Q: What does r²SCAN give for VIrBe2 (Fm-3m)?
A: The maximum on-site magnetic moment is 1.66 μ_B, the spontaneous magnetization is 0.00 T, the absolute spin polarisation at the Fermi level is 0.00 % and the energy change from FM to the most stable non-FM ordering is -36.9 meV per magnetic atom.

Q: What does r2SCAN+U+rVV10 give for BaYbCo4O7 (Cc)?
A: The maximum on-site magnetic moment is 2.76 μ_B and the spontaneous magnetization is 0.14 T.

Q: What does r²SCAN give for cerium disulfide (P2_1/c) (remark: the magnetic order is undecided)?
A: The maximum on-site magnetic moment is 0.97 μ_B, the spontaneous magnetization is 0.17 T, the absolute spin polarisation at the Fermi level is 97 % and the energy change from FM to the most stable non-FM ordering is 0.3 meV per magnetic atom.

Task: estimate the r2SCAN+rVV10 result for Hf2VMn3 (P6_3/mmc).
Answer: maximum on-site magnetic moment 2.48 μ_B, spontaneous magnetization 0.45 T and absolute spin polarisation at the Fermi level 8 %